Calculated properties

crystal; space group; theory; result
LiRuIn2; Fm-3m; DFT (LDA); cell volume (Z = 4) 258.6 Å³
LaNi2Si2; I4/mmm; DFT-r2SCAN; cell volume (Z = 2) 162.3 Å³
Ba2NbSbO6; R3; DFT-r2SCAN; cell volume (hexagonal axes, Z = 3) 492.6 Å³
Nb3IrPdIn3; P-6; DFT-PBEsol; cell volume (8 atoms) 144.9 Å³